DFT results

r²SCAN run on Sc3HfFe2Co2Sn4 (Pm) (remark: the magnetic order is undecided) finished: total magnetic moment = 0.00 μB/formula unit
r2SCAN+rVV10 run on tetragonal AgCuHgGeSe4 (I-4, #82) finished: total magnetic moment = 0.00 μB/formula unit
r²SCAN run on SrMnNiF7 (C2) (remark: another spin order may be lower) finished: total magnetic moment = 2.0 μB/formula unit
r²SCAN run on Sb2O3 (P21/c) finished: total magnetic moment = 0.00 μB/formula unit
r2SCAN+rVV10 run on hexagonal BaYZn3GaO7 (P6_3mc, #186) finished: total magnetic moment = 0.00 μB/formula unit
HSEsol run on SrEuAg2Cu2Ge4 (C222) (remark: another spin order may be lower) finished: total magnetic moment = 6.92 μB/formula unit
r²SCAN run on rhombohedral KGa9Sn2O16 (R-3m, #166) finished: total magnetic moment = 0.00 μB/formula unit
PW91 run on antiperovskite Co3ZnC finished: total magnetic moment = 0.00 μB/formula unit
HSE12s run on monoclinic MoPbO2 (C2/m, #12) finished: total magnetic moment = 0.00 μB/formula unit
revTPSS run on tetragonal YPt3Si (P4mm, #99) finished: total magnetic moment = 0.00 μB/formula unit
HSE run on Ba3LaInP4 (P-43n) finished: total magnetic moment = 0.00 μB/formula unit
r²SCAN run on monoclinic Na3Sr2TaO6 (C2/m, #12) finished: total magnetic moment = 0.00 μB/formula unit